Computed values

According to PBEsol+SOC, Th2Pd (space group No. 140) has a bulk resistivity at room temperature of 69.0 μΩ·cm.
At the HSE06+D3(BJ) level, InSb4Te7 (space group No. 164) (remark: doubtful: it includes the strain energy of another functional's geometry) shows an E_form of -0.13 eV atom⁻¹.
According to r²SCAN+rVV10, CaLaY2Bi4 (space group P2/m) has a R(450 nm) of 32 %, a R(550 nm) of 34 %, a R(633 nm) of 33 % and a R(650 nm) of 33 %.
At the DFT (r2SCAN) level, BaPd2Si4 (space group No. 139) shows a DOS(E_F) of 0.55 per eV per atom.
According to r²SCAN+U, Rb3La3PuO8 (space group No. 166) has a main component V_zz of the EFG tensor at Rb of -8.25 ×10²¹ V/m², a (V_xx − V_yy)/V_zz at the Rb site of 0.16, a magnitude of the Rb quadrupole coupling constant of 26.6 MHz, a max. NQR freq. (Rb) of 13.4 MHz, a main component V_zz of the EFG tensor at La of 23.7 ×10²¹ V/m² and a (V_xx − V_yy)/V_zz at the La site of 0.26.
At the hybrid DFT (HSE06) level, the (110) Na2AuBi surface (space group No. 63) (top layer a half layer of Na, then Bi, from the bulk band edges) shows a surface electron affinity χ of 2.89 eV.
At the DFT (r2SCAN) level, Cu3VSeS3 (space group No. 160) (T/K = 300) shows a lattice thermal conductivity along the a axis within a single 100 nm grain of 4.0 W/(m·K), a b-axis lattice thermal conductivity of a single 100 nm grain of 4.0 W/(m·K) and a grain-interior phonon thermal conductivity parallel to c at 100 nm grain size of 4.0 W/(m·K).
According to DFT (r2SCAN), ErGa2 (space group No. 191) has a λ_dip (reflectance) of 450 nm and a R_min at the reflectivity dip of 43 %.
At the r²SCAN+rVV10 level, Ti5S8 (space group No. 6) shows a C11 of 155 GPa, a C12 of 32.8 GPa, a C13 of 20.1 GPa, a C22 of 161 GPa, a C23 of 19.9 GPa and a C33 of 69.1 GPa.
At the DFT (r2SCAN) level, Ti8VGe2 (space group No. 12) shows an E_form of -0.27 eV atom⁻¹.
According to DFT (r2SCAN), LaAg6Al6 (space group No. 71) has a C11 of 139 GPa, a C12 of 67.5 GPa, a C13 of 67.6 GPa, a C22 of 188 GPa, a C23 of 46.9 GPa and a C33 of 166 GPa.
According to r²SCAN+SOC, negative charge carriers (e⁻) in type-II clathrate germanium (space group No. 227) (remark: The undoped crystal's own electrons and holes change the coefficient by 10 μV/K or more up to 10¹⁸ per cm³ at 900 K, and the second set's often at heavier doping and lower temperature too. Those values hang on the gap, and on giving electrons and holes the same relaxation time. r2SCAN usually makes a gap too narrow. In the DFT code and without spin-orbit coupling, HSE06 gives these bands a gap of 1.43 eV) has a peak thermoelectric power factor per relaxation time at 300 K of 7.1 ×10¹⁰ W/(m K² s), a peak thermoelectric power factor per relaxation time at 600 K of 19 ×10¹⁰ W/(m K² s) and a peak thermoelectric power factor per relaxation time at 900 K of 33 ×10¹⁰ W/(m K² s).